DFT results

formula & symmetry & system & observed & theory & remark & calculated E$_{g}$ [eV] \\
\hline
SrCaO4 & C2 & - & - & RS-DDH & - & 6.20 \\
Ta$_{2}$O$_{5}$ & Pmmn & under biaxial strain of -3% in the (001) plane, other dimensions fixed & unstrained Ta2O5 (phase not stated): band gap 3.9 eV & r2SCAN & - & 3.20 \\
CsBaNbS$_{4}$ & P2$_{1}$/m & - & - & HSE06 & - & 3.23 \\
CaAl$_{2}$Sb$_{2}$ & R$\bar{3}$m & in the CaAl$_{2}$As$_{2}$ lattice & - & PBEsol & - & 0.00 \\
KLuTe$_{2}$ & R$\bar{3}$m & - & - & LDA & - & 0.97 \\
triclinic AlScCu$_{2}$S$_{3}$Se & No. 1 & - & - & r2SCAN & - & 1.76 \\
BaZnTe2O7 & Ama2 & at 7.5 GPa & - & r²SCAN+D3(BJ)-ATM & - & 2.47 \\
Pd$_{3}$Cu$_{2}$Au$_{3}$ & Pmmm & - & - & r2SCAN & - & 0.00 \\
SnZnGe$_{2}$O$_{6}$ & R3 & - & - & N12-SX & - & 3.92 \\
RbCO & Fmmm & - & - & HSE06 & - & 3.39 \\
TiMnRhGe & F$\bar{4}$3m & in the TiMnRhSn lattice & - & r2SCAN & doubtful & 0.00 \\
KFe$_{2}$O$_{4}$(O$_{2}$) & P$\bar{1}$ & - & - & HSE06 & - & 1.90 \\
Rb$_{3}$AsS$_{4}$ & I$\bar{4}$3m & - & - & HSE06 & - & 3.42 \\
Co3Zn2B2 & Cmmm & spins ferromagnetic & - & HSE06 & doubtful: the cell isn't fully relaxed & 0.00 \\
CrSbO$_{2}$F$_{6}$ & P$\bar{1}$ & - & - & r²SCAN+U+rVV10 & - & 1.06 \\
Pt$_{2}$Al$_{3}$ & I4/mmm & - & - & rSCAN & - & 0.00 \\
Ni$_{3}$Cu$_{5}$In$_{4}$(10$\bar{1}$0) slab & P$\bar{3}$m1 & 11.1-Å-thick slab & - & HSE06 & - & 0.00 \\
Tl$_{2}$MnSnCl$_{6}$ & R$\bar{3}$ & - & - & HSE06 & - & 3.32 \\
Y2O3 & R-3c & - & Y2O3 (Ia-3): band gap 5.6 eV (approximate value) & r2SCAN & - & 5.06 \\
BiInS$_{2}$ & P2$_{1}$/m & - & - & HSE06 & - & 0.23 \\
NaLiTiN$_{2}$ & C2/m & - & - & HSE06 & - & 3.02 \\
MgHg2Te3 & Cmc21 & (100) surface, 20.6 Å film & - & HSE06 & - & 1.50 \\
Re3Ru2OsB9 & P63mc & - & - & r2SCAN & - & 0.00 \\
Ga$_{4}$Te$_{2}$SeS & R3m & - & - & B1WC & - & 1.27 \\
MgRh$_{2}$In & P4/mmm & - & - & HSE06 & - & 0.00 \\
Cu$_{2}$CdVS$_{2}$Se$_{2}$ & Fmm2 & - & - & HISS & doubtful & 1.12 \\
GePb$_{8}$C & R3m & - & - & PBEsol & - & 0.00 \\
C$_{4}$Se$_{6}$ & P2$_{1}$/c & - & - & HSE06+D3(BJ) & - & 1.81 \\
YRhInAl$_{4}$ & P4/mmm & - & - & r2SCAN & - & 0.00 \\
TlCu2PdBr8 & P2/m & - & - & HSE06 & - & 0.00 \\
YFBr$_{2}$ & P6$_{3}$/mmc & two-dimensional (2D) nanosheet, 2 ML & - & HSE12s & - & 5.30 \\
La$_{2}$ScAlO$_{6}$ & R$\bar{3}$ & - & - & GW (G₀W₀@PBE) & - & 7.28 \\